Simulation summary

compound & space group & theory & remark & result & observed \\
\hline
tetragonal AuSn3 intermetallic & I4/mmm & DFT (r2SCAN) & - & energy above the convex hull 83 meV atom⁻¹; cohesive energy of the solid 3.29 eV atom⁻¹; Fermi-level density of states 0.34 per eV per atom; band value of the electronic specific heat coefficient 3.24 mJ/(mol K²); crystallographic density D_x 8.90 g/cm3; SOC-corrected formation energy 0.005 eV atom⁻¹ & - \\
monoclinic uranium molybdenum germanide (U2Mo3Ge4) & P2_1/c & DFT (r2SCAN) & - & energy above the convex hull 4 meV atom⁻¹; cohesive energy of the solid 5.14 eV atom⁻¹; Fermi-level density of states 0.72 per eV per atom; band value of the electronic specific heat coefficient 15.30 mJ/(mol K²); crystallographic density D_x 10.81 g/cm3; SOC-corrected formation energy -0.341 eV atom⁻¹ & - \\
orthorhombic LaRu2GeC & Cmcm & DFT (r2SCAN) & - & energy above the convex hull 0.0 meV atom⁻¹; cohesive energy of the solid 6.12 eV atom⁻¹; Fermi-level density of states 0.52 per eV per atom; band value of the electronic specific heat coefficient 6.05 mJ/(mol K²); crystallographic density D_x 8.50 g/cm3 & - \\
hexagonal titanium nickel phosphide (TiNiP) & P-62m & DFT (r2SCAN) & - & energy above the convex hull 40 meV atom⁻¹; cohesive energy of the solid 5.33 eV atom⁻¹; Fermi-level density of states 0.57 per eV per atom; band value of the electronic specific heat coefficient 4.05 mJ/(mol K²); crystallographic density D_x 6.15 g/cm3 & - \\
tetragonal lanthanum palladium gallium phosphide (La2Pd4GaP3) & P-4m2 & DFT (r2SCAN) & - & energy above the convex hull 82 meV atom⁻¹; cohesive energy of the solid 4.77 eV atom⁻¹; Fermi-level density of states 0.40 per eV per atom; band value of the electronic specific heat coefficient 9.5 mJ/(mol K²); crystallographic density D_x 7.89 g/cm3 & - \\
rhombohedral SrNiPt2Ga4 intermetallic & R-3m & DFT (r2SCAN) & - & energy above the convex hull 107 meV atom⁻¹; cohesive energy of the solid 4.28 eV atom⁻¹; Fermi-level density of states 0.31 per eV per atom; band value of the electronic specific heat coefficient 5.84 mJ/(mol K²); crystallographic density D_x 9.44 g/cm3; SOC-corrected formation energy -0.622 eV atom⁻¹ & - \\
gamma-Nb4N3 & I4/mmm & DFT (r2SCAN) & - & energy above the convex hull 80 meV atom⁻¹; cohesive energy of the solid 6.86 eV atom⁻¹; Fermi-level density of states 0.35 per eV per atom; band value of the electronic specific heat coefficient 5.81 mJ/(mol K²); crystallographic density D_x 8.25 g/cm3 & NbN0.75 (alloy, γ, I4/mmm): density 8.32 g/cm³ (pycnometric) \\
tetragonal neodymium platinum boride (NdPt3B) & P4mm & DFT (r2SCAN) & 4f levels left out & energy above the convex hull 0.0 meV atom⁻¹; Fermi-level density of states 0.12 per eV per atom; band value of the electronic specific heat coefficient 1.40 mJ/(mol K²); crystallographic density D_x 14.98 g/cm3; SOC-corrected formation energy -0.926 eV atom⁻¹ & - \\